Compound, Space group, Case, Theory, Surface ionization energy [eV], experiment
GeIrSe, "P2₁/c, no. 14", (100) surface, r2SCAN+rVV10, 5.6, -
scandium(III) sulfide (Sc₂S₃), "Fddd, no. 70", "(010) surface, Sc₂S₃ termination above Sc₂S₃, from the bulk band edges", HSE06, 6.1, -
SnGeSeTe, R3m, "(010) surface, 6.3 Å film", HISS, 4.8, -
skutterudite iridium triphosphide, "Im3̄, no. 204", "(100) surface, half a layer of P termination above P and Ir, from the bulk band edges", HSE06, 4.8, -
Mn₂Ge₃O₈, "C2/m, no. 12", (100) surface, r2SCAN, 4.1, -
GaO, Imm2, "(110) surface, ending in O over Ga, from the bulk band edges", HSE06, 6.1, -
pre-perovskite PbTiO3, I4/m, "(001) surface, ending in PbTiO3 over PbTiO3, from the bulk band edges", HSE06, 6.2, PbTiO3 (P4mm): surface ionisation energy 6.9 eV (valence band maximum relative to vacuum)